Formula & Symmetry & Functional & mh* (Fröhlich model) [mₑ] & Frohlich mass (electron) [mₑ] \\
\hline
MgZn3S4 & I-42m & r²SCAN & 0.91 & 0.22 \\